| Formula | Space group | System | Functional | Remark | Calculated E_gap [eV] |
|---|---|---|---|---|---|
| Rb2GeSi3O9 | P63/m | - | HSE06 | - | 6.27 |
| RuMn3Ta2 | P63/mmc | - | r²SCAN | - | 0.00 |
| ReZnN3 | R3c | - | HSE06 | - | 1.66 |
| ZrTa3Al2 | Fmm2 | on the lattice of ZrTa3Ga2 | r²SCAN+SOC | - | 0.00 |
| CaLaCrMoO6 | Pc | - | HSE06 | - | 1.48 |
| MoNpNa2O6 | P21/c | - | r²SCAN+U | - | 0.19 |
| ZnAgSbO4 | I-4 | with the lattice vectors of AgZnAsO4 | GGA-PBEsol | - | 0.00 |
| EuTcP2O8 | C2/m | - | HSE06 | - | 0.00 |
| Pt2RbKCs2C4 | Cm | -3% (010) biaxial strain, out-of-plane dimension fixed | HSE06 | - | 1.68 |
| Cr4CoTe8 | P-3m1 | - | HSE06 | - | 0.00 |
| ZrZnN2 | P63mc | - | HSE06 | - | 2.99 |
| Pd2Fe6LaNaSb24 | R-3 | - | GGA-PBEsol | - | 0.32 |
| Zn3PbTe4 | P-43m | - | TM | doubtful: the gap is so narrow that the bands may be crossed or inverted | 0.05 |
| Ru2BaP2 | I4/mmm | - | HSE06 | - | 0.00 |
| CuAl2Si2O7F2 | Pnma | - | r²SCAN+U | - | 2.93 |
| SnMgP2O8 | C2/m | - | DD-PBE0 | - | 6.70 |
| SnTiZrC | P-3m1 | - | HSE06 | - | 0.00 |
| ZnNaKTe2 | I-4m2 | - | HSE12 | - | 2.07 |
| CdBiO2Cl | P21/m | - | HSE06 | - | 4.17 |
| Al7P4Sb3 | R3m | - | HSE06 | - | 0.85 |
| Bi2Zn2Sr | P-3m1 | - | HSE06 | - | 0.00 |
| AmCu6O8Cl | Fm-3m | - | HSE06 | - | 0.30 |
| Fe7P6O24 | P-1 | - | r²SCAN+U | - | 1.00 |
| Mo2WTa | Immm | - | r²SCAN | - | 0.00 |